Computed values

crystal, space group, system, functional, fundamental gap from one-shot GW on top of r2SCAN with SOC included [eV], "CBM spin splitting (G0W0+SOC, r²SCAN starting point) [eV]"
Sr2CrO3, Immm, start: r²SCAN, spin-polarised G0W0 from r2SCAN (with PBEsol+U's spin-orbit coupling added), 1.92, 0.00